Computed values

At the r2SCAN with spin–orbit coupling level, BaSc₂P₄O₁₄ (P1̄) shows a valence spin splitting of 0.00 meV, a valence spin splitting coefficient α of 0.00 eV Å, a conduction spin splitting of 0.00 meV and a conduction spin splitting coefficient α of 0.00 eV Å.